First-principles data

Formula & Space group & Case & Theory & Remark & Result \\
\hline
CdZnTeSe & R3m & electron carriers & r2SCAN + SOC & - & 600 K Seebeck coefficient when doped to 1e+18 carriers per cubic centimeter -308 uV/K; 600 K Seebeck coefficient when doped to 1e+19 carriers per cubic centimeter -136 uV/K; 600 K Seebeck coefficient when doped to 1e+20 carriers per cubic centimeter -44 uV/K \\
CaCu$_{6}$Ga$_{2}$ & P4/mmm & - & DFT-r2SCAN & - & incompressibility 98 GPa \\
Rb$_{2}$(O$_{2}$)(OH) & Fmmm & - & DFT-r2SCAN & - & net spin moment 0.00 Bohr magnetons per atom \\
Ta$_{2}$Co$_{3}$ & Fdd2 & - & DFT-r2SCAN & - & unscreened free-electron (Drude) plasma energy 2.42 eV; minimum unscreened plasma energy over polarizations 2.14 eV; lowest plasmon frequency 18.40 eV; localized surface plasmon resonance quality factor −ε$_{1}$/ε$_{2}$ at 633 nm 0.02; solar energy absorption of an opaque layer 36 %; VLT (10 nm film) 13 % \\
Cu$_{2}$CdSiSe$_{4}$ & I-42m & electron carriers & HSE06 + SOC & - & largest ratio of power factor to scattering time at room temperature 1.5 ×10¹⁰ W/(m K² s); largest ratio of power factor to scattering time at 600 K 4.0 ×10¹⁰ W/(m K² s); largest ratio of power factor to scattering time at 900 K 9.8 ×10¹⁰ W/(m K² s) \\
Ni3Ru on amorphous SiO2 & - & - & r2SCAN with HSE06 band edges & a learned potential made the glass; doubtful & hole barrier height 4.899 eV \\
sillenite bismuth silicon oxide (110) covered by hexagonal tungsten mononitride (10-10) & - & - & r2SCAN+rVV10 & this method failed a lab check: work of separation & interface separation energy 0.42 J m-2 \\
Cu2PdSi & I-4m2 & - & DFT-r2SCAN & - & Cu 3d orbital occupancy per atom 9.7; occupied Cu 3d band centre relative to E$_{F}$ -3.29 eV; Pd 4d orbital occupancy per atom 9.4; occupied Pd 4d band centre relative to E$_{F}$ -3.97 eV; Si 3p orbital occupancy per atom 3.2; occupied Si 3p band centre relative to E$_{F}$ -4.44 eV \\
BaAu$_{2}$HfSe$_{3}$S & P1 & - & DFT-PBEsol & - & incompressibility 31 GPa \\
Ho$_{3}$Si$_{3}$O$_{10}$F & P2$_{1}$/c & - & DFT-r2SCAN & - & EFG tensor eigenvalue V$_{zz}$ for F -2.70 ×10²¹ V/m²; EFG asymmetry parameter η at the F site 0.10 \\
RbNdSnBr$_{6}$ & P312 & - & r2SCAN+rVV10 & - & average electron effective mass 3.90 m0 \\
Ca2ZnF6 & P-3m1 & - & DFT-PBEsol & - & G$_{VRH}$ 34.53 GPa; Hill Young's modulus E$_{H}$ 92.50 GPa; elastic stiffness c11 125.8 GPa; elastic stiffness c12 68.67 GPa; elastic stiffness c13 81.57 GPa \\
Zn$_{3}$InGa$_{2}$ & C2/m & - & DFT-r2SCAN & - & Ga 4s orbital occupancy per atom 1.5; occupied Ga 4s band centre relative to E$_{F}$ -6.22 eV; Ga 4p orbital occupancy per atom 2.8; occupied Ga 4p band centre relative to E$_{F}$ -3.46 eV \\
Hf$_{10}$VSnSb$_{4}$ & C2 & W substituting for Hf (6-fold site), 1 in 20 & r2SCAN+SOC & doubtful: it includes the strain energy of another functional's geometry & substitution energy E$_{sub}$ 1.23 eV \\
La$_{2}$NiPdP$_{2}$ & P-6m2 & - & DFT-r2SCAN & - & EFG tensor eigenvalue V$_{zz}$ for La -4.26 ×10²¹ V/m²; EFG asymmetry parameter η at the La site 0.00; magnitude of the La quadrupole coupling constant 21.2 MHz; La NQR frequency ν$_{NQR}$ (highest line) 4.54 MHz; EFG tensor eigenvalue V$_{zz}$ for Ni 7.70 ×10²¹ V/m²; EFG asymmetry parameter η at the Ni site 0.00 \\
Y2Au4Zn3In & P-4m2 & - & DFT-r2SCAN & - & unscreened free-electron (Drude) plasma energy 5.63 eV; minimum unscreened plasma energy over polarizations 4.37 eV; lowest plasmon frequency 10.38 eV; localized surface plasmon resonance quality factor −ε$_{1}$/ε$_{2}$ at 633 nm 1.5; solar energy absorption of an opaque layer 29 %; VLT (10 nm film) 46 % \\
Pu$_{2}$Br$_{2}$F$_{3}$ & C2/m & - & DFT-r2SCAN & - & energy above the hull (EAH) 35 meV per atom; cohesive energy of the solid 4.87 eV atom⁻¹; volumetric mass density 8.37 g/cc; heat of formation with spin-orbit effects included -3.115 eV atom⁻¹ \\
C11H13N5NiOS4 & P21 & - & r2SCAN+rVV10 shifted to the HSE06 gap & - & index of refraction for a-polarized light (589 nm) 1.89; RI (λ = 589 nm, ⊥ ab plane) 2.89; n$_{b}$(589 nm) 3.38 \\
CaLa$_{2}$S$_{2}$F$_{4}$ & I4/mmm & - & DFT-r2SCAN & - & EFG tensor eigenvalue V$_{zz}$ for Ca 0.55 ×10²¹ V/m²; EFG asymmetry parameter η at the Ca site 0.00; magnitude of the Ca quadrupole coupling constant 0.541 MHz; Ca NQR frequency ν$_{NQR}$ (highest line) 0.116 MHz; EFG tensor eigenvalue V$_{zz}$ for La 3.04 ×10²¹ V/m²; EFG asymmetry parameter η at the La site 0.00 \\
Tl$_{3}$CeSc$_{2}$S$_{6}$ & C2/m & - & r2SCAN+rVV10 & - & energy offset ΔE to the next same-spin valence band 0.88 eV; E$_{VBM}$ − E$_{VBM}$(opposite spin) 0.85 eV \\
MoCrPt$_{14}$ & P4/mmm & neutral Pt vacancy defect (site 2 of 5), 32-atom cell & DFT-r2SCAN & - & mean outward relaxation of the nearest neighbours around the defect -0.044 Å; greatest distance moved by any host atom 0.065 Å \\
B-Nb$_{2}$O$_{5}$ & - & O self-interstitial & DD-RSH-CAM & - & charge-state transition level (+/2+) referenced to the VBM 1.81 eV; charge-state transition level (+/2+) under the CBM 3.10 eV; charge-state transition level (0/+) referenced to the VBM 2.58 eV; charge-state transition level (0/+) under the CBM 2.33 eV; charge-state transition level (2-/0) referenced to the VBM 3.24 eV; charge-state transition level (2-/0) under the CBM 1.66 eV \\
YbPb2P2 & R-3m & - & r2SCAN+rVV10 & - & calculated band-gap energy (incl. SOC) 0.00 eV \\
Y6Ru5Cu & Immm & - & DFT-r2SCAN & - & Y 4d PDOS at E$_{F}$ (states/eV/Y atom) 0.40; Ru 4d PDOS at E$_{F}$ (states/eV/Ru atom) 0.48; Cu 3d PDOS at E$_{F}$ (states/eV/Cu atom) 0.083 \\